Simulation summary

Compound; Symmetry; Method; Average imaginary part of the interband relative permittivity (800–2500 nm)
Hf2SnN; R3m; r2SCAN; 33
La2U2Se9; Pmma; r2SCAN+rVV10; 11
ordered Zr2In0.5Ga0.5N; P-6m2; r2SCAN; 28
NbPd12Sn3; P4/mmm; r2SCAN; 47
Rh5Zn2SnB2; P4/mbm; r2SCAN; 36
YNiRu2B; P4/mmm; r2SCAN; 27
Mn4InGeC2; P-6m2; r2SCAN; 31
La3Al5; Cmcm; r2SCAN; 32
Ca2GaSbP; P2_1/m; r2SCAN+rVV10; 3.8
MgPdAgAl; F-43m; r2SCAN; 5.5
PdPt2Cu2; Cmmm; r2SCAN; 48
Ti4V2Si3C3; C2/c; r2SCAN; 29
MgRh2Ga; P4/mmm; r2SCAN; 15
Nb2Pt9Ga; P4/mmm; r2SCAN; 36
Sr2GaBiP; P2_1/m; r2SCAN+rVV10; 5.1
MgRuSi; Fmmm; r2SCAN; 23
Pt7InSb2; I4/mmm; r2SCAN; 44
Cu2PdGeSe4; I-42m; r2SCAN; 15
ThBeSn; P6_3/mmc; r2SCAN; 32
LaPd5P; P4/mmm; r2SCAN; 23
Hf2RhSi2; P4/mbm; r2SCAN; 17
SrPtAu11; C2/m; r2SCAN; 35
BaRhIr2Ga4; R-3m; r2SCAN; 28
Y3Sc2In3; Immm; r2SCAN; 29